[r²SCAN] Zr2GeO2 (Pmma, No. 51): total magnetic moment = 0.00 μB per formula unit
[r²SCAN] Pd4FePt3 intermetallic (I4/mmm, No. 139) (remark: another spin order may be lower): total magnetic moment = 5.97 μB per formula unit
[r²SCAN+rVV10] Cd4MnS5 (cadmium manganese sulfide) (R3m, No. 160): total magnetic moment = 0.00 μB per formula unit
[HSE] Hf7ZrO16 (hafnium zirconium oxide) (P1, No. 1): total magnetic moment = 0.00 μB per formula unit